First-principles data

3R-AgRhO$_{2}$, C$_\text{O}$ by r2SCAN with HSE06 band edges (remark: further charges may be stable) → zero-phonon line for hole capture in charge state -1 1.52 eV, d$_{FC}$ (hole capture, initial charge state -1) 0.13 eV, mean phonon energy of the q → q + 1 hole-capture transition with q = -1 67 meV, Huang–Rhys factor (lower bound) for hole capture in the -1 charge state 1.9, classical nonradiative hole-trapping barrier (defect charge -1 before capture) 3.71 eV, luminescence peak if a centre of charge -1 captures a hole radiatively 1.39 eV
Hf$_{2}$ZrSn in #63 by DFT-r2SCAN → ρλ figure of merit along the worst transport axis 44.6 ×10⁻¹⁶ Ω m²
C15 LaPt2 in Fd-3m by DFT-r2SCAN → La-5d N(E$_{F}$) per eV per La atom 0.30, La-4f N(E$_{F}$) per eV per La atom 0.058, Pt-5d N(E$_{F}$) per eV per Pt atom 0.13
Ag$_{2}$ZnAl in #25 by DFT-r2SCAN → EFG tensor eigenvalue V$_{zz}$ for Zn -2.58 ×10²¹ V/m², η$_{Q}$(Zn) 0.35, magnitude of the Zn quadrupole coupling constant 7.63 MHz, maximum zinc nuclear quadrupole resonance (NQR) frequency 2.24 MHz, EFG tensor eigenvalue V$_{zz}$ for Al -1.54 ×10²¹ V/m², η$_{Q}$(Al) 0.10